DFT results

## Pd₅Ga₃ (Pbam)
phonons alone in r2SCAN, at 300 K results
electronic mean free path ℓ at room temperature: 6.12 nm
resistivity due to phonon scattering at room temperature, calculated with the r2SCAN functional and any correction for spin-orbit interaction: 34.19 micro-ohm cm

## CsTi₄Ge₄Te₄ (Cmmm)
phonons alone in PBEsol, at 300 K results
electronic mean free path ℓ at room temperature: 11.4 nm